Within r²SCAN, Ni2Pa3B2N3 (I4/mmm, No. 139) is found to have a unit cell volume of 247.4 Å³, a number of atoms in the cell of 20 and a volume per atom of 12.37 Å³.
Within GAM, MgZn3SeTe3 (Pmm2) is found to have a unit cell volume of 244.2 Å³ and a number of formula units Z of 1.
Within TM, Hf2MoPt (Fm-3m, No. 225) is found to have a unit cell volume of 279.8 Å³ and a number of formula units Z of 4.
Within r²SCAN, Zr4PtCu (Cmmm, No. 65) is found to have a unit cell volume (Z = 2) of 236.8 Å³.
Within PET-OMat-S (machine-learned potential), Ti4Fe5Ga (P4/mmm, No. 123) is found to have a unit cell volume (Z = 1) of 127.0 Å³.
ZrRuGa5 (P4/mmm) was studied in r²SCAN, where its unit cell volume (7 atoms) equals 118.0 Å³ and its volume per atom equals 16.86 Å³.
Within r²SCAN, Ni2C (Pnnm, No. 58) is found to have a unit cell volume (6 atoms) of 56.01 Å³.
WMoCSi (Pmm2, No. 25) was studied in MS0, where its unit cell volume equals 51.23 Å³ and its number of atoms in the cell equals 4.
NaCo4As12 (Im-3) was studied in r²SCAN, where its unit cell volume (34 atoms) equals 564.4 Å³.
Sc2FeNiGa4 (Amm2, No. 38) was studied in r²SCAN, where its unit cell volume equals 251.0 Å³ and its number of formula units Z equals 2.
Within r²SCAN, Y3AgN (Imma, No. 74) is found to have a unit cell volume of 433.2 Å³, a number of atoms in the cell of 20 and a volume per atom of 21.66 Å³.
Within r2SCAN+rVV10, Cu4GeS4 (P2_1/c, No. 14) is found to have a unit cell volume (Z = 8) of 1232 Å³.
Within GGA-PBEsol, La4Te2Se2H3F (Cm, No. 8) is found to have a unit cell volume of 502.1 Å³ and a number of formula units Z of 2.
Sn5S2SeTe2 (R-3m, No. 166) was studied in TM, where its unit cell volume (hexagonal axes) equals 809.8 Å³, its number of formula units Z equals 3 and its volume per atom equals 26.99 Å³.
Fe2Ni (P-3m1, No. 164) was studied in GGA-PBEsol, where its unit cell volume (Z = 1) equals 32.83 Å³.
Within r2SCAN+rVV10, YAsTe (Pnma, No. 62) is found to have a unit cell volume (Z = 4) of 302.9 Å³.
Within GAM, ZrPd3B (Pm-3m, No. 221) is found to have a unit cell volume of 76.03 Å³ and a number of atoms in the cell of 5.
V14Al (P4_2/mnm, No. 136) was studied in r²SCAN, where its unit cell volume equals 411.3 Å³ and its number of atoms in the cell equals 30.
CuAuSn (P6_3/mmc, No. 194) was studied in r²SCAN, where its unit cell volume (Z = 2) equals 107.6 Å³.
Within HSE, AgCuHgGeS4 (I-4) is found to have a unit cell volume of 346.6 Å³ and a number of atoms in the cell of 16.
Within r2SCAN+rVV10, SrMg2Te3 (Pnma, No. 62) is found to have a unit cell volume (Z = 4) of 728.6 Å³.
C10H12Br2O2 (P-1) was studied in r2SCAN+rVV10, where its unit cell volume (Z = 2) equals 528.3 Å³.
Rb2Sb2Al2O7 (P-3m1, No. 164) was studied in SevenNet-0 (machine-learned potential), where its unit cell volume equals 245.3 Å³, its number of atoms in the cell equals 13 and its volume per atom equals 18.87 Å³.
LiSO3F (C2/m) was studied in CHGNet 0.3.0+D3(BJ) (machine-learned potential), where its unit cell volume (24 atoms) equals 293.9 Å³.
BaCo2Se3 (Cmcm) was studied in r2SCAN+rVV10, where its unit cell volume (24 atoms) equals 583.9 Å³.
Within r2SCAN+rVV10, BaTe2 (C2/c, No. 15) is found to have a unit cell volume of 485.0 Å³, a number of atoms in the cell of 12 and a volume per atom of 40.42 Å³.
Within r2SCAN+rVV10, monoclinic GaTe is found to have a unit cell volume of 728.9 Å³ and a number of atoms in the cell of 24.
Within r²SCAN, Sc4AuCSb (Cmcm, No. 63) is found to have a unit cell volume (28 atoms) of 563.6 Å³.
Within r²SCAN, Nb2MoO8 (C2/m, No. 12) is found to have a unit cell volume of 304.0 Å³ and a number of formula units Z of 2.
RbEuAs2O7 (P1, No. 1) was studied in r²SCAN, where its unit cell volume equals 201.5 Å³, its number of formula units Z equals 1 and its volume per atom equals 18.32 Å³.
Within MACE-MPA-0 (machine-learned potential), BaMgC2O6 (R-3m) is found to have a unit cell volume (hexagonal axes) of 383.1 Å³ and a number of atoms in the cell of 30.
Within r²SCAN, Ni3SiAs5 (P2/m, No. 10) is found to have a unit cell volume of 286.4 Å³ and a number of atoms in the cell of 18.